Simulation summary

Nd3Te4 (I-43d)
functional: r2SCAN+D4
unit cell volume (28 atoms): 863.0 Å³
volume per atom: 30.82 Å³

Cs<sub>2</sub>Pd<sub>3</sub>Po<sub>4</sub> (Fmmm, No. 69)
functional: r2SCAN+rVV10
unit cell volume (Z = 4): 1236 Å³
volume per atom: 34.32 Å³

Ca4Pd4AlCd (Pmmm)
functional: PBEsol
unit cell volume: 217.3 Å³
number of formula units Z: 1
volume per atom: 21.73 Å³

BaOSeZn (P3m1, No. 156)
functional: LDA
unit cell volume: 86.38 Å³
number of atoms in the cell: 4

tetrataenite (FeNi)
functional: LAK
unit cell volume (Z = 1): 23.73 Å³

Hf2SiGe (P4/mmm)
functional: PBEsol
unit cell volume: 76.29 Å³
number of formula units Z: 1

Ni2Te (R-3m)
functional: r2SCAN+rVV10
unit cell volume (hexagonal axes, 18 atoms): 313.2 Å³

bct Sn (I4/mmm, No. 139)
functional: PBEsol
unit cell volume: 52.96 Å³
number of atoms in the cell: 2
volume per atom: 26.48 Å³

As<sub>2</sub>Br<sub>3</sub>Cd<sub>4</sub> (Pa-3, No. 205)
functional: optB86b-vdW
unit cell volume: 2040 Å³
number of formula units Z: 8

Hg<sub>4</sub>Sb (R-3m, No. 166)
functional: PBEsol
unit cell volume (hexagonal axes, 15 atoms): 364.1 Å³
volume per atom: 24.27 Å³

Br<sub>6</sub>Ca<sub>2</sub>Sr (P-62m, No. 189)
functional: r²SCAN
unit cell volume (9 atoms): 256.8 Å³

Pt<sub>4</sub>W (I4/m, No. 87)
functional: PET-OMat-S (machine-learned potential)
unit cell volume: 155.3 Å³
number of atoms in the cell: 10

Ge<sub>13</sub>Se<sub>3</sub> (Cmcm, No. 63)
functional: HSE06
unit cell volume (64 atoms): 1674 Å³
volume per atom: 26.16 Å³

CaMg<sub>2</sub>Sr<sub>3</sub> (P4/mmm, No. 123)
functional: AM05
unit cell volume: 237.7 Å³
number of atoms in the cell: 6
volume per atom: 39.61 Å³

MoNbPt<sub>2</sub> (Pmm2, No. 25)
functional: PBEsol
unit cell volume (Z = 1): 61.38 Å³

Al<sub>3</sub>GaGe<sub>2</sub>Sc<sub>3</sub> (P-62m, No. 189)
functional: PBEsol
unit cell volume (9 atoms): 157.1 Å³

AuLi4 (I4/m)
functional: PBEsol
unit cell volume (Z = 2): 156.3 Å³

CrMnO<sub>6</sub>Y<sub>2</sub> (P-6m2, No. 187)
functional: PBE
unit cell volume: 127.0 Å³
number of atoms in the cell: 10

La2Fe2CoPtB4 (C222)
functional: PBEsol
unit cell volume (20 atoms): 273.9 Å³

MgScRu (P-62m)
functional: vdW-DF3-opt1
unit cell volume: 156.7 Å³
number of atoms in the cell: 9

Ba<sub>2</sub>Lu<sub>2</sub>O<sub>5</sub> (C2/m, No. 12)
functional: r²SCAN
unit cell volume (18 atoms): 322.3 Å³
volume per atom: 17.90 Å³

Hf<sub>3</sub>O<sub>8</sub>Zr (C2/m, No. 12)
functional: PBE
unit cell volume: 302.4 Å³
number of formula units Z: 2
volume per atom: 12.60 Å³

IKO<sub>6</sub>Pt (P312, No. 149)
functional: SCAN+rVV10
unit cell volume (9 atoms): 137.0 Å³

Cu<sub>4</sub>Ru<sub>2</sub>Si (I4/mmm, No. 139)
functional: r²SCAN
unit cell volume (14 atoms): 169.4 Å³
volume per atom: 12.10 Å³